Computed values

GGA-PBEsol gives Zn2HfSnO6 (space group R3, #146) a volume of the unit cell (hexagonal axes) of 341.4 Å³, a number of formula units Z of 3 and a volume per atom of 11.38 Å³.